First-principles data

Calculations on tetragonal Ag3Zn2F7 (I4/mmm) with r2SCAN yield a percent a-axis strain at 1% volumetric strain of 0.36 and a percentage lattice strain Δc/c at 1% volume dilatation of 0.28.
With r2SCAN, we obtain for orthorhombic MnAlSi (Pnma) a percent a-axis strain at 1% volumetric strain of 0.35, an axial strain ε_b (%) at a volume strain of 1% of 0.34 and a percentage lattice strain Δc/c at 1% volume dilatation of 0.30.
Calculations on chalcopyrite zinc tin phosphide with r2SCAN yield a percent a-axis strain at 1% volumetric strain of 0.34 and a percentage lattice strain Δc/c at 1% volume dilatation of 0.32.
Calculations on Fe6GeSi (P4/mmm) with r2SCAN yield a percent a-axis strain at 1% volumetric strain of 0.59 and a percentage lattice strain Δc/c at 1% volume dilatation of -0.18.
Calculations on triclinic CaNiP2O7 (P-1) with r²SCAN+U yield a percent a-axis strain at 1% volumetric strain of 0.40, an axial strain ε_b (%) at a volume strain of 1% of 0.32 and a percentage lattice strain Δc/c at 1% volume dilatation of 0.25.
With r²SCAN+rVV10, we obtain for orthorhombic Sn(SCN)F (Pnma) a percent a-axis strain at 1% volumetric strain of 0.02, an axial strain ε_b (%) at a volume strain of 1% of 0.19 and a percentage lattice strain Δc/c at 1% volume dilatation of 0.79.
Calculations on tetragonal BeAl2SiN4 (I-42m) with r2SCAN yield a percent a-axis strain at 1% volumetric strain of 0.36 and a percentage lattice strain Δc/c at 1% volume dilatation of 0.29.
With r2SCAN, we obtain for GeSiO4 (P3121) a percent a-axis strain at 1% volumetric strain of 0.39 and a percentage lattice strain Δc/c at 1% volume dilatation of 0.21.
Calculations on CuPt-ordered Ga2AsP (R3m) with r2SCAN yield a percent a-axis strain at 1% volumetric strain of 0.34 and a percentage lattice strain Δc/c at 1% volume dilatation of 0.33.
Calculations on hexagonal W5N6 (P6_3/mcm) with r2SCAN yield a percent a-axis strain at 1% volumetric strain of 0.34 and a percentage lattice strain Δc/c at 1% volume dilatation of 0.32.
With r²SCAN+rVV10, we obtain for hexagonal Ba2Mn2Sb2O (P6_3/mmc) a percent a-axis strain at 1% volumetric strain of 0.29 and a percentage lattice strain Δc/c at 1% volume dilatation of 0.43.
With r2SCAN, we obtain for Ag2PdO2 (Immm) a percent a-axis strain at 1% volumetric strain of 0.32, an axial strain ε_b (%) at a volume strain of 1% of 0.07 and a percentage lattice strain Δc/c at 1% volume dilatation of 0.61.